First-principles data

Task: estimate the r²SCAN0 result for TiBr$_{4}$ (titanium bromide) [Pa-3].
Answer: unit cell volume 1519 Å³ and number of formula units Z 8